First-principles data

With r2SCAN, we obtain for Hf7Sr2O16 in R-3 an ε_misfit on GaN(0001) (best match with symmetry retained) of 0.1 %, a smallest commensurate supercell area on GaN(0001) with strain ≤ 2% of 35 Å², a misfit strain for the best simple symmetry-preserving match to GaN(0001) of 0.1 % and a lattice mismatch strain with the GaN(0001) substrate at the best simple match of 0.1 %.